Calculated properties

MgO (space group Fm-3m), O migration by the vacancy mechanism, charge: -2, path: the easiest by r2SCAN on a learned potential's paths -> migration barrier 2.32 eV
diamond-cubic carbon, Cl_i migration, q = -1 by RPA+ on r2SCAN's orbitals (remark: The program warned of excitonic_instability at the lowest form or on the highest hop, so an electronic state may not be the lowest; At the highest saddle the closed shell isn't the lowest electronic state; If the spin changes on the way, to 2 unpaired electrons, the barrier in r2SCAN could be as low as 2.56 eV; If the spin changes on the way, to 2 unpaired electrons, the barrier in HSE06 could be as low as 2.89 eV; r2SCAN's own value at that k-point differs by 0.40 eV from that with the cell's usual sampling, so the defect's levels disperse or its state differs; not checked against measurements) -> migration barrier (in all three dimensions) 2.86 eV
3C-silicon carbide, S_i migration, q = 0 by r²SCAN (remark: r2SCAN's barrier changed by +0.32 eV from the smaller supercell to the larger, so it may not be converged in the cell's size; this method missed its lab check) -> migration barrier (in all three dimensions) 1.29 eV
HfZrO4 (space group Pc), Mg migration by the interstitial mechanism, ordered ferroelectric, charge +2 by HSE -> migration barrier (along [1 0 0]) 2.45 eV
GeO2 (space group P3121), Co migration by the interstitial mechanism, α-quartz, charge +2, unpaired electrons: 3 by HSE -> migration barrier (along [0 0 1]) 0.23 eV
rutile tin dioxide, Co_i migration, q = +3 by RPA+ on HSE06's orbitals (remark: At the highest saddle the closed shell isn't the lowest electronic state; If the spin changes on the way, to 2 unpaired electrons, the barrier in r2SCAN could be as low as 1.11 eV; If the spin changes on the way, to 2 unpaired electrons, the barrier in HSE06 could be as low as 0.92 eV; If the spin changes on the way, to 4 unpaired electrons, the barrier in r2SCAN in the smaller cell could be as low as 1.18 eV; HSE06's own value at that k-point differs by 0.38 eV from that with the cell's usual sampling, so the defect's levels disperse or its state differs; The program warned of excitonic_instability; this method missed its lab check) -> migration barrier (along [0 0 1]) 2.13 eV
polar orthorhombic hafnium oxide (space group Pca2_1), C_i migration, q = -2 by r²SCAN -> migration barrier (along [0 0 1]) 1.14 eV, upper bound on the migration barrier (within the (0 1 0) plane) 1.43 eV, upper bound on the migration barrier (in all three dimensions) 2.25 eV
α-quartz silica, diffusion of the C_O-V_O complex, q = 0, unpaired electrons: 2 by HSE (remark: The r2SCAN search in the smaller supercell gave a path whose top lies 0.2 eV above this path's highest saddle in that same cell; this method missed its lab check) -> migration barrier (in all three dimensions) 4.55 eV
wurtzite beryllium oxide (space group P6_3mc), Au_i migration, q = +1 by r²SCAN -> migration barrier (within the (0 0 1) plane) 1.17 eV, upper bound on the migration barrier (in all three dimensions) 1.32 eV
corundum alumina, O vacancy diffusion, q = +2 by HSE (remark: not checked against measurements) -> migration barrier (one hop, over the second shortest distance, 2.62 Å) 1.81 eV
LaAlO3 (space group R-3c), Fe migration by the interstitial mechanism, rhombohedral, charge +3, unpaired electrons: 3 by HSE -> migration barrier (along [1 2 -1]) 1.96 eV
Cu2MgGeSe4 (space group I-42m), Cu_i migration, ion charge: 1, path: the easiest by HSE06 on a learned potential's paths -> migration barrier 0.39 eV